Computed values

compound  method  log10 lifetime (h)
polycrystal of Cu + 0.17% Nb with 60 nm grains separated by Σ5(310) boundaries  PBE activation and segregation energies in a Korhonen-type stress, solute and void model  6.19